Computed values

Mg2Ga3S6 in P1; hybrid DFT (HSE06); net magnetic moment: 0.00 μB per formula unit
Rb2PdI6 in C2/m; r2SCAN+rVV10; total magnetic moment: 0.00 μB per formula unit